DFT results

## K3RbIn2Sb2 in Pm
DFT (PBEsol) results
mean distance between the indium site and the 2 closest atoms: 2.924 Å